Simulation summary

We ran r2SCAN on NbH in I-4m2 and found that its conventional cell volume is 41.64 Å³ and its number of formula units Z is 2.